First-principles data

LDA predicts that MnPd2Ga (Fm-3m) has a volume of the conventional unit cell (16 atoms) of 219.4 Å³ and a volume per atom of 13.71 Å³.